Zr3Co3C5 in No. 194; DFT (PBE); unit-cell volume 246.4 Å³; number of formula units Z 2
NbInS2 in P-6m2; DFT (PBE); volume of the unit cell 85.65 Å³; number of formula units Z 1; volume per atom 21.41 Å³
Bi2HgF8 in No. 12; DFT (r2SCAN); unit cell volume (22 atoms) 302.7 Å³; volume per atom 13.76 Å³
B2NP in No. 156; PET-MAD-S 1.6 (machine-learned potential); unit cell volume 35.24 Å³; number of atoms in the cell 4
Cd3S2Te in P63mc; DFT (r2SCAN); unit-cell volume 341.4 Å³; number of formula units Z 2
EuNi5 in No. 191; DFT (PBEsol); cell volume V 80.00 Å³; number of formula units Z 1
Li12Ca2La2Te3 in No. 129; DFT (PBEsol); unit-cell volume 961.8 Å³; number of formula units Z 2
gamma′-Fe3NiN; DFT (PBEsol); cell volume 51.30 Å³; number of atoms in the cell 5; volume per atom 10.26 Å³
U2N2Se in No. 164; DFT (r2SCAN); volume of the unit cell 89.91 Å³; number of formula units Z 1
sodium yttrium sulfide (NaYS2) in No. 164; DFT (PBEsol); volume of the conventional unit cell 90.30 Å³; number of formula units Z 1
Ca2ZnGa in No. 123; DFT (r2SCAN); unit cell volume (Z = 1) 97.36 Å³
monoclinic indium(II) selenide; vdW-DF-cx; unit-cell volume (Z = 4) 209.6 Å³
BaCoPtP2 in No. 119; SevenNet-l3i5 (machine-learned potential); unit-cell volume (Z = 2) 197.5 Å³; volume per atom 19.75 Å³
Nb2TaVC2 in No. 8; r²SCAN+SOC; unit cell volume (Z = 2) 159.2 Å³; volume per atom 13.27 Å³
Ca3NP in P63/mmc; hybrid DFT (HSE06); conventional cell volume 213.6 Å³; number of atoms in the cell 10
Ti12In3Bi in No. 47; DFT (r2SCAN); unit cell volume (Z = 1) 297.1 Å³
Pb2TiO(SeO3)2ClF in No. 4; DFT (r2SCAN); volume of the conventional unit cell 451.4 Å³; number of formula units Z 2
B1 hafnium(III) nitride; revTPSS; cell volume (Z = 4) 91.78 Å³
Ag3Mg2P5O16 in No. 13; DFT (r2SCAN); unit-cell volume 678.6 Å³; number of atoms in the cell 52
EuLa2O4I in No. 123; hybrid DFT (HSE06); unit cell volume 162.2 Å³; number of atoms in the cell 8
Ga3AlAsP2Sb in No. 25; DFT (r2SCAN); unit-cell volume (8 atoms) 183.0 Å³; volume per atom 22.88 Å³
TaNb3P4 in P3m1; DFT (PBEsol); cell volume V (8 atoms) 150.2 Å³
Pb(BF4)2 in No. 5; DFT (r2SCAN); volume of the conventional unit cell (22 atoms) 323.6 Å³
lime (calcia); vdW-DF2; conventional cell volume (8 atoms) 116.0 Å³
Ca2Mg3Au in No. 166; optPBE-vdW; cell volume (hexagonal axes) 454.5 Å³; number of atoms in the cell 18
AgZrNO in P4/mmm; r²SCAN-L; unit cell volume 49.49 Å³; number of atoms in the cell 4
KLi2Bi in No. 59; Hartree-Fock; unit cell volume (Z = 2) 256.2 Å³
CoPtNi2Si2 in No. 99; PET-OMat-S (machine-learned potential); unit cell volume 72.95 Å³; number of atoms in the cell 6
In5Bi3 in No. 140; r²SCAN+rVV10; unit cell volume 901.4 Å³; number of atoms in the cell 32; volume per atom 28.17 Å³
Sn2ZrTiS4Se4 in No. 2; rev-vdW-DF2; conventional cell volume 282.2 Å³; number of formula units Z 1
trigonal indium sulphide; DFT (PBEsol); volume of the unit cell 114.8 Å³; number of formula units Z 1
YCu2Si2 in No. 139; DFT (PBEsol); conventional cell volume 152.9 Å³; number of formula units Z 2